First-principles data

When IrCu₅Zn₆ (Cmmm) is calculated with r2SCAN, the unit cell volume (24 atoms) is 304.8 Å³. We ran r2SCAN on Ca3IrO6 (P21/c) and found that its cell volume V is 255.6 Å³ and its number of atoms in the cell is 20. When Al₂SSe₂ (I4₁md) is calculated with MACE-MPA-0 (machine-learned potential), the cell volume V is 556.9 Å³, the number of atoms in the cell is 20 and the volume per atom is 27.84 Å³. When Mg₂HgAs₂ (Ibca) is calculated with r2SCAN+rVV10, the cell volume is 1938 Å³ and the number of atoms in the cell is 80.